DFT results

Crystal & Symmetry & Theory & Magnetic moment [μB per formula unit] \\
\hline
Pt$_{2}$Eu$_{5}$ & No. 15 & r²SCAN & 36.38 \\